First-principles data

Compound & Space group & Case & Theory & Remark & Result \\
\hline
TaV$_3$O$_6$ & R3 & - & r²SCAN+U+rVV10 & - & incompressibility 194 GPa \\
RuPt & Pm$\bar{3}$m & - & CHGNet 0.3.0 (machine-learned potential) & - & V/N 15.0 Å^3/atom \\
ordered CuIn$_{0.5}$Al$_{0.5}$Se$_{1.5}$S$_{0.5}$ & P1 & n-type conduction & HSE06+SOC & - & Seebeck coefficient at 600 K and a carrier concentration of 1e+18 cm⁻³ -350 μV/K; Seebeck coefficient at 600 K and a carrier concentration of 1e+19 cm⁻³ -167 μV/K; Seebeck coefficient at 600 K and a carrier concentration of 1e+20 cm⁻³ -53 μV/K \\
La$_6$SbAs$_3$S$_2$ & C2/m & - & r²SCAN+rVV10 & - & EFG V$_{zz}$ (Sb) 1.82 ×10²¹ V/m²; antimony electric field gradient (EFG) asymmetry parameter 0.70; Sb quadrupolar coupling magnitude 23.9 MHz; highest ν$_{NQR}$(Sb) 6.65 MHz; EFG V$_{zz}$ (S) 0.54 ×10²¹ V/m²; sulfur electric field gradient (EFG) asymmetry parameter 0.41 \\
C$_{14}$H$_{13}$AgF$_6$N$_5$P & P$\bar{1}$ & - & r²SCAN+rVV10 & - & conduction-band effective mass at 10° from the c axis 1.7 m0; effective mass of electrons at an angle of 15° to the normal of the (100) plane 9.0 m0; electron effective mass m* along a direction tilted 6° from the reciprocal axis b* 38 m0 \\
ZnMnAl$_4$Se$_8$ & P$\bar{4}$ & temp. 300 K & r²SCAN+rVV10 & - & cubic anharmonic force as a percentage of the harmonic force at classical thermal displacements 17; percent 4-phonon contribution to τ⁻¹ of heat-carrying phonons 7; percentage of κ$_{lat}$ carried by phonon coherences 1 \\
Ba$_5$SiO$_4$Br$_6$ (barium bromosilicate) & C2/c & - & r²SCAN+rVV10 & - & total magnetic moment per atom 0.00 μB per atom \\
Fm$\bar{3}$m BaSe(100)/Ibam Ba$_2$ZnAs$_2$(010) heterointerface & - & - & r²SCAN+rVV10 with HSE06 band edges & - & ΔE$_v$ (BaSe relative to Ba$_2$ZnAs$_2$) -1.63 eV; ΔE$_c$ (BaSe relative to Ba$_2$ZnAs$_2$) -0.0763 eV \\
HfMnIr$_2$ & Fm$\bar{3}$m & - & HSE06 & - & C44 134.5 GPa; largest single-site spin moment (m$_{max}$) 4.353 μ_B; ν$_H$ 0.321; polycrystalline longitudinal elastic wave velocity v$_l$ 4.568 km/s; polycrystalline shear wave velocity 2.345 km/s; elastic-constant Debye temperature T$_D$ 310.8 K \\
KFeCl$_4$ (potassium tetrachloroferrate(III)) & P2$_1$/c & (001) slab, 9.7-Å-thick slab & LDA & - & CBM depth below vacuum 6.06 eV \\
V$_5$TaIr$_2$ & P$\bar{4}$m2 & - & SevenNet-l3i5 (machine-learned potential) & - & isotropic shear modulus μ (Hill approximation) 46.88 GPa; VRH-averaged elastic modulus E 132.0 GPa; C11 314.2 GPa; C12 234.9 GPa; C13 184.5 GPa; C33 314.2 GPa \\
Ba$_2$Cu$_2$Al & R$\bar{3}$m & - & r²SCAN+rVV10 & - & product of resistivity and electron mean free path along the least favourable axis 43.1 ×10⁻¹⁶ Ω m²; transport spin polarization P$_t$ -6 % \\
Ir$_{37}$W$_{63}$ glass & - & - & r²SCAN & a learned potential made the glass; some cells are partly ordered & harmonic c$_V$ at 100 K 0.0970 kJ/(kg K); harmonic c$_V$ at 150 K 0.115 kJ/(kg K); harmonic c$_V$ at 200 K 0.122 kJ/(kg K); harmonic c$_V$ at 250 K 0.126 kJ/(kg K); harmonic c$_V$ at 300 K 0.128 kJ/(kg K); harmonic c$_V$ at 400 K 0.130 kJ/(kg K) \\
C$_5$H$_6$N$_2$OS & P2$_1$/c & - & HSE06 & - & computed E$_g$ (direct) 3.79 eV; computed energy gap including spin-orbit interaction 3.73 eV \\
Pm$\bar{3}$m YMg(100)/Pm$\bar{3}$m SrMnO$_3$(100) & - & - & r²SCAN+rVV10 & - & shortest interfacial contact distance 2.23 Å; interface dipole potential step ΔV -2.93 eV \\
CoPtP & P4/nmm & - & r²SCAN & - & product of resistivity and electron mean free path along the least favourable axis 30.7 ×10⁻¹⁶ Ω m² \\
ordered RaI$_{1.5}$Br$_{0.5}$ & C2/m & - & r²SCAN+rVV10 & - & ΔE$_f$ -2.13 eV/atom \\
clinopyroxene CaMgGe$_2$O$_6$ & - & - & r²SCAN & - & band gap pressure coefficient 36.7 meV/GPa; computed V(dE_g/dV) -3.78 eV; computed derivative of the smallest direct gap with respect to ln V -3.65 eV; bulk modulus (K) 103 GPa \\
TlTmGeCl$_6$ & P312 & - & HSE06 & 4f levels left out & computed electronic band gap 4.58 eV \\
Ca$_2$In$_2$S$_5$ & - & free-standing 2D crystal, 2L, parallel, top-layer S over bottom-layer In & r²SCAN+rVV10 & - & bilayer E$_{bind}$ per unit area 0.264 J/m^2 \\
HfTa2CN2 & I4mm & - & PBEsol & - & minimum optical phonon frequency ω$_{min}$ at the Γ point (imaginary modes negative) 109.2 1/cm \\
Bi2SSeTe & P21/m & - & HSE06+D3 & - & computed electronic band gap 0.79 eV \\
C$_{13}$H$_{11}$CuN$_3$O$_2$S & P$\bar{1}$ & - & r²SCAN+rVV10 & - & E_above_hull 207 meV/atom; cohesion energy 5.08 eV/atom; D$_{calc}$ 1.82 g/cm³ \\
P63/mmc Zr(10-10) on I4/mcm CsN3(101) & - & - & r²SCAN+rVV10 with HSE06 band edges & this method failed a lab check: a barrier's change between two metals on one substrate & Φ$_{Bn}$ 0.950 eV; Φ$_{Bp}$ 4.45 eV \\
NASICON-type CaHf$_4$(PO$_4$)$_6$ & - & temp. 300 K & r²SCAN & - & isochoric volumetric heat capacity 1.89 MJ/(m³ K) \\
Y2PtSn6 & Cmmm & - & r²SCAN & - & V/N 25.1 Å^3/atom \\
C$_{10}$H$_8$ClP$_3$ & P$\bar{1}$ & - & r²SCAN+rVV10 & - & harmonic average of the effective mass of holes over crystal directions 1.888 m0 \\
CaAg2Zn2 & I4/mmm & - & r²SCAN & - & imaginary part of the interband dielectric function at 3 eV 2.2; imaginary part of the interband dielectric function at 5 eV 4.2 \\
hexagonal lanthanum oxide & - & oxygen vacancy, crystallographic site 2d, x/a = 1/3, y/b = 2/3, z/c = 0.65 & r²SCAN with HSE06 band edges & further charges may be stable & ZPL position for hole capture by a center of charge +1 3.73 eV; relaxation energy E$_{rel}$ (hole capture, initial charge +1) 1.01 eV; ⟨ħω⟩ (h⁺ capture, initial q = +1) 39 meV; lower bound on the Huang–Rhys factor S for hole capture in charge state +1 26.0; classical barrier height E$_b$ for nonradiative h⁺ capture at q = +1 1.81 eV; vertical emission energy for radiative hole capture by the +1 state 2.71 eV \\
Ti$_5$GeSb$_2$ & I4/mcm & - & r²SCAN & - & product of resistivity and electron mean free path along the least favourable axis 28.5 ×10⁻¹⁶ Ω m² \\
Si2Te3S & Cm & - & HSE06 & - & ε$_∞$ 5.89; refractive index 2.43; double refraction 0.589; normal-incidence reflectivity from ε$_∞$ 0.173; α$_{el}$ 29.2 Å³ per formula unit \\
C32H16F12N6O4S8Zn & P-1 & - & r²SCAN+rVV10 & - & mean Bader basin volume V$_{Bader}$ of F 15.2 Å3 \\